Computed values

At the r2SCAN+rVV10 level, Lu3Se2S2 (Cmmm) shows a cell volume (14 atoms) of 323.1 Å³.